{"compound": "hexagonal close-packed Mo", "method": "PBEsol+SOC", "calculated Eg [eV]": 0.0, "observed": "Mo (phase not stated): band gap = 0 eV (a metal, no gap)"}
{"compound": "tetragonal Nb5Te4 (110)/cubic LaN (100) interface", "method": "r2SCAN+rVV10", "smallest cross-interface atomic separation [Å]": 1.89, "interfacial dipole [eV]": 1.68}
{"compound": "K2SnP2O7", "space_group": "P21/c, #14", "method": "r2SCAN meta-GGA", "electron effective mass m* [m_0]": 2.00}
{"compound": "La5CoAu2", "space_group": "Pbam", "method": "r2SCAN meta-GGA", "La 5d PDOS at EF (states/eV/La atom)": 1.20, "La 4f PDOS at EF (states/eV/La atom)": 0.13, "Co 3d PDOS at EF (states/eV/Co atom)": 0.39, "Au 5d PDOS at EF (states/eV/Au atom)": 0.073}
{"compound": "ordered Cd0.6Zn0.4Te0.2Se0.8", "space_group": "Imm2, #44", "system": "holes", "method": "r2SCAN+SOC", "remark": "The undoped crystal's own electrons and holes change the coefficient by 10 μV/K or more up to 10¹⁸ per cm³ at 900 K, and the second set's often at heavier doping and lower temperature too. Those values hang on the gap, and on giving electrons and holes the same relaxation time. r2SCAN usually makes a gap too narrow. HSE06 gives these bands a gap of 1.21 eV", "thermoelectric power (TEP) at 600 K with doping of 1e+18 per cubic centimetre [μV K⁻¹]": 570, "thermoelectric power (TEP) at 600 K with doping of 1e+19 per cubic centimetre [μV K⁻¹]": 373, "thermoelectric power (TEP) at 600 K with doping of 1e+20 per cubic centimetre [μV K⁻¹]": 177, "thermoelectric power (TEP) at 600 K with doping of 1e+21 per cubic centimetre [μV K⁻¹]": 32}
{"compound": "RhNiAgIn3", "space_group": "Amm2", "method": "MACE-MPA-0 (machine-learned potential)", "atomic volume [Å^3/atom]": 18}
{"compound": "Ag4(SO4)Te", "space_group": "P213, #198", "system": "holes", "method": "r2SCAN+SOC", "remark": "The undoped crystal's own electrons and holes change the coefficient by 10 μV/K or more up to 10¹⁸ per cm³ at 900 K, and the second set's often at heavier doping and lower temperature too. Those values hang on the gap, and on giving electrons and holes the same relaxation time. r2SCAN usually makes a gap too narrow. HSE06 gives these bands a gap of 1.73 eV; The holes are so heavy that they may hop rather than move in bands, which the calculation assumes", "thermoelectric power (TEP) at room temperature with doping of 1e+18 per cubic centimetre [μV K⁻¹]": 720, "thermoelectric power (TEP) at room temperature with doping of 1e+19 per cubic centimetre [μV K⁻¹]": 522, "thermoelectric power (TEP) at room temperature with doping of 1e+20 per cubic centimetre [μV K⁻¹]": 323, "thermoelectric power (TEP) at room temperature with doping of 1e+21 per cubic centimetre [μV K⁻¹]": 127}
{"compound": "EuCu(CO3)2", "space_group": "C2/c, #15", "method": "r2SCAN+U", "magnetization [T]": 0.62, "spin polarisation P(EF) [%]": 100}
{"compound": "strontium rhodium copper hydride (SrRhCuH6)", "space_group": "P312, #149", "method": "r2SCAN meta-GGA", "m*_DOS (electrons) [m_0]": 1.1, "effective density of states for electrons at room temperature [cm⁻³]": 3.1e+19, "energy offset of the second conduction band from the first [eV]": 2.89, "hole effective mass [m_0]": 0.60, "density-of-states mass md* for holes [m_0]": 0.95, "effective density of states for holes at room temperature [cm⁻³]": 2.3e+19}
{"compound": "Sr5Pt2Ag", "space_group": "I4/mcm", "system": "Ag 3d5/2 core level", "method": "HSE06 hybrid DFT", "BE relative to EF [eV]": 366.39}
{"compound": "TiAl12", "space_group": "Cmmm", "system": "(1131) surface", "method": "r2SCAN meta-GGA", "remark": "on (1 13 1), next to Al", "energy of dissociatively adsorbed N2 with adjacent fragments, using the r²SCAN functional [eV]": -3.22}
{"compound": "rock-salt BaTe", "space_group": "Fm-3m, #225", "method": "HSE06+SOC", "σ/τ (undoped, 900 K) [×10¹⁸ per Ω m s]": 3.3e-05}
{"compound": "CaYZn4", "space_group": "F-43m", "method": "DFT (PBEsol)", "room-temperature resistivity [uOhm cm]": 22}
{"compound": "Ga0.71Mg0.29Ox glass", "method": "r2SCAN+rVV10", "remark": "a learned potential made the glass", "mass density [g/cm3]": 4.69}
{"compound": "V-Rh compound V3Rh5", "space_group": "Amm2, #38", "method": "r2SCAN meta-GGA", "ρ × λ (worst axis) [×10⁻¹⁶ Ω m²]": 22.1}
{"compound": "ZrP2O6F2", "space_group": "P-3m1, #164", "method": "HSE06+D3", "atomic volume [Å^3/atom]": 14}
{"compound": "ordered Ga0.25Al0.75P", "space_group": "P-43m, #215", "system": "C_P", "method": "HSE06 hybrid DFT", "charge-state transition level (0/1−) referenced to the VBM [eV]": 0.12, "charge-state transition level (0/1−) under the CBM [eV]": 2.19}
{"compound": "Al4P3N", "space_group": "R3m, #160", "method": "r2SCAN meta-GGA", "atomic volume [Å^3/atom]": 18}
{"compound": "trigonal BaMg2Sb2 (0001)/cubic BaSnO3 (110) interface, coincidence cell 2", "method": "r2SCAN+rVV10", "ideal work of separation (W_sep) [J/m²]": 1.16, "smallest cross-interface atomic separation [Å]": 1.92, "interfacial dipole [eV]": -0.495}
{"compound": "bismuth magnesium iron oxide (Bi2MgFeO6)", "space_group": "R3, #146", "method": "r2SCAN+U", "shortest Fe–O distance [Å]": 1.96, "shortest Mg–O distance [Å]": 2.06, "shortest Bi–O distance [Å]": 2.25}
{"compound": "ordered Mg0.5Zn0.5S", "space_group": "P-4m2, #115", "system": "(001) in-plane biaxial strain of +0.75%", "method": "G0W0+BSE", "refractive index at 589 nm including excitonic effects": 2.262}
{"compound": "Y3Cu2Ga3", "space_group": "Cmcm", "method": "r2SCAN meta-GGA", "DOS at EF [per eV per atom]": 0.52}
{"compound": "CaSi6N8", "space_group": "Imm2", "method": "r2SCAN shifted to the HSE06 gap", "refractive index at 589 nm for light polarized along a": 2.05, "refractive index along the b axis at 589 nm": 2.04, "refractive index for 589 nm light polarised parallel to the c-axis": 2.09}
{"compound": "K2Rh2NpS6", "space_group": "C2/m", "method": "r2SCAN shifted to the HSE06 gap", "n∞": 2.66, "optical dielectric constant": 7.10, "refractive index at 589 nm": 3.04, "long-wavelength birefringence": 0.427, "birefringence Δn at 589 nm": 0.729, "energy at which direct absorption first reaches 1 per micrometre [eV]": 2.28}
{"compound": "AlTaO4", "space_group": "C2/m", "system": "Ta on Al's site", "method": "r2SCAN with HSE06 band edges", "zero-phonon line for hole capture in charge state +1 [eV]": 4.30, "relaxation energy E_rel (hole capture, initial charge +1) [eV]": 0.69, "mean phonon energy Eph for capture of a hole by the +1 charge state [meV]": 93, "lower-bound estimate of the Huang–Rhys parameter S for hole trapping in charge state +1": 7.4, "classical activation barrier to radiationless hole capture at a centre of charge +1 [eV]": 4.75, "PL peak position for radiative hole capture by the +1 charge state [eV]": 3.61}
{"compound": "Si2N2O", "space_group": "Cmc21, #36", "system": "H_i–H_i pair", "method": "HSE06 hybrid DFT", "metastable charge-state transition level (2+/1+) referenced to the VBM [eV]": 3.55, "metastable charge-state transition level (2+/1+) under the CBM [eV]": 3.05}
{"compound": "Cs2SeS4", "space_group": "C2/m, #12", "method": "r2SCAN+rVV10", "zz component of the Cs electric-field-gradient tensor in its principal axis system [×10²¹ V/m²]": -6.55, "Cs-site field-gradient asymmetry parameter": 0.11, "Cs quadrupolar coupling constant CQ (absolute value) [MHz]": 0.543, "Cs NQR frequency ν_NQR (highest line) [MHz]": 0.116, "zz component of the Se electric-field-gradient tensor in its principal axis system [×10²¹ V/m²]": -69.0, "Se-site field-gradient asymmetry parameter": 0.09}
{"compound": "Mg6Ir", "space_group": "Cmcm", "method": "r2SCAN meta-GGA", "elastic stiffness constant C11 [GPa]": 95.6, "elastic stiffness constant C12 [GPa]": 34.6, "elastic stiffness constant C13 [GPa]": 38.6, "elastic stiffness constant C22 [GPa]": 89.6, "elastic stiffness constant C23 [GPa]": 45.3, "elastic stiffness constant C33 [GPa]": 90.9}
{"compound": "ordered Cd0.4Hg0.6S", "space_group": "R3m, #160", "method": "MACE-MPA-0 (machine-learned potential)", "remark": "without LO-TO splitting", "highest-frequency Γ mode without LO–TO splitting [1/cm]": 268}
{"compound": "barium palladium vanadium oxide (BaPdV2O8)", "space_group": "P-3, #147", "method": "r2SCAN meta-GGA", "conduction-band Fröhlich electron–phonon coupling constant": 4.47, "polaronic binding energy of a conduction electron [meV]": 230, "hole Fröhlich coupling constant": 3.23, "hole polaron stabilization energy [meV]": 166, "m* (hole polaron) [m_0]": 5.8, "mean LO phonon frequency ωLO [meV]": 49}
{"compound": "TiCu2P2", "space_group": "P-3m1", "method": "r2SCAN meta-GGA", "TCR at room temperature [% per K]": 0.39, "77 K resistivity [uOhm cm]": 3.3, "electrical resistivity ρ at room temperature of a 8 nm wire oriented along the most favourable of the three axes [uOhm cm]": 49, "300 K current-weighted mean free path of conduction electrons [nm]": 13, "Drude scattering time τ at room temperature [fs]": 27, "electronic thermal conductivity from the Wiedemann–Franz law at room temperature [W/(m·K)]": 25}
{"compound": "lithium radium phosphide (Li3RaP2)", "space_group": "C2/m, #12", "method": "r2SCAN shifted to the HSE06 gap", "calculated onset–gap separation (E_onset − E_gap) [eV]": 0.62, "energy at which direct absorption first reaches 10 per micrometre [eV]": 2.64, "589 nm absorption coefficient due to k-conserving transitions [per μm]": 6.1, "limiting efficiency of a 0.5-micrometre-thick solar cell based on the direct absorption spectrum [%]": 17.6}